Simulation summary

| Crystal | Symmetry | Theory | Intrinsic (phonon-limited) resistivity along the easy transport direction at room temperature [μΩ·cm] | Mean current spin polarization ⟨P⟩ (e-ph scattering only) [%] | Absolute value of the average spin polarisation of the phonon-limited current [%] | Highest spin polarisation of the phonon-limited conductivity along any direction [%] |
|---|---|---|---|---|---|---|
| FeNiBe2 | P4/mmm | PBEsol | 9.45 | 67 | 67 | 71 |
| Co3 Ge2 Mn1 | P-3m1 | PBEsol | 12.90 | 100 | 100 | 100 |